r2SCAN gives Ca3ZnAl3Ge2 in No. 189 an electron occupation of the 4p subshell per germanium atom of 3.6 and a Ge 4p-band center vs. EF (occupied states) of -2.51 eV.
optB88-vdW predicts that NaHCl2 in No. 58 has a volume per atom of 21 Å³ per atom.
WC predicts that ordered Mg0.5Hg0.5S in No. 8 has a calculated direct gap Eg,dir of 1.522 eV.
r²SCAN+rVV10 predicts that a NbP (001) (I41md)/ZrC (100) (Fm-3m) stack has a closest atomic contact across the interface of 2.14 angstrom.
r2SCAN gives Ba2Cu2Cd2S5 in No. 12 (at 300 K) a lattice thermal conductivity of 1.6 W/m·K, a phonon thermal conductivity of the isotopically pure crystal of 1.6 W/m·K, a lattice thermal conductivity at a crystallite size of 100 nm of 1.2 W/m·K, a thermal diffusivity due to phonons of 0.92 mm²/s, a CV of 1.69 MJ/(m³ K) and a mode-heat-capacity-weighted average anharmonic linewidth as a percentage of frequency of 3.6.
HSE06 gives NaBaCrH6 in No. 216 a calculated Eg (direct) of 4.92 eV.
r²SCAN+rVV10 predicts that C10H10Cl2N2S2Zn in C2/c has an E_above_hull of 202 meV atom⁻¹, an atomization energy per atom of 4.67 eV atom⁻¹ and a mass density of 1.83 g/cm^3.
PBEsol predicts that rutile vanadium(IV) oxide has a ΔEf of -2.4 eV atom⁻¹. In experiments on it, the formation enthalpy is -713 kJ/mol (tetragonal).
r2SCAN predicts that Ba3CaSn2O9 in P-3m1 has a maximum ρλ over the transport axes of 153 ×10⁻¹⁶ Ω m² and a transport spin polarization of -100 %.
DD-RSH-CAM predicts that Va(Se) in GeAs4Se7 in No. 164 (site 2d at 1/3 2/3 0.65) (remark: further charges may be stable) has a (0/2+) level relative to the valence band maximum of 0.07 eV and a (0/2+) level's depth below the conduction band minimum of 0.53 eV.
r²SCAN+rVV10 gives Rb2MgZr2Te6 in No. 12 a volume per atom of 36 Å³ per atom.
HSE06 predicts that Ti3TaNb2W3Al3 in No. 44 has an isotropic aggregate VS of 2.824 km s⁻¹ and an elastic-constant Debye temperature TD of 371.5 K.
r²SCAN+rVV10 gives PbPaNS2 in No. 129 an energy separation between the two highest valence bands of 0.00 eV.
PBEsol predicts that IrCu4Ag in No. 156 (+2% uniaxial strain along [11-20]) has a strain energy per atom of 2.279 meV atom⁻¹ and a uniaxial stress (+ tensile, − compressive) of 2.896 GPa.
r2SCAN predicts that Pr5C2Cl9 in P-1 has a ⟨V_Bader⟩(Pr) of 20.4 Å³, a ⟨V_Bader⟩(C) of 14.9 Å³ and a ⟨V_Bader⟩(Cl) of 28.6 Å³.
HSE06+D3(BJ) predicts that C4Cl2F6Te in C2/c has a ΔEf of -0.9 eV atom⁻¹.